DFT results

Compound & Space group & Functional & Remark & Result \\
\hline
Mg₂AlSn & I4/mmm & r2SCAN meta-GGA & - & closest Mg–Al contact distance 3.09 angstrom; closest Mg–Sn contact distance 3.09 angstrom \\
CeNdN₂ & R3̄m & HSE06 hybrid DFT & 4f moments left out & size of the largest magnetic moment inside any cerium atomic sphere 0.81 μ_B \\